Crystal & Space group & Theory & ε_elec from r2SCAN & experiment \\
\hline
rhombohedral Hg3CdSn4(BO3)8 & R-3, #148 & DFT-r2SCAN & 3.66 & - \\
LuCuW2O8 & P2/c & DFT-r2SCAN & 6.43 & - \\
rock-salt MgS & - & DFT-r2SCAN & 4.90 & electronic permittivity 5.11 (rock-salt) \\
Ba2ScSbO6 & Fm-3m & DFT-r2SCAN & 4.20 & - \\
orthorhombic BaLa2O4 & Pnma, #62 & DFT-r2SCAN & 4.22 & - \\
Ca4Ta2O9 & P-3c1 & DFT-r2SCAN & 3.63 & - \\
rhombohedral LuCu3S3 & R-3, #148 & DFT-r2SCAN & 8.67 & - \\
tetragonal Zr3GeO8 & I-42m, #121 & DFT-r2SCAN & 4.78 & - \\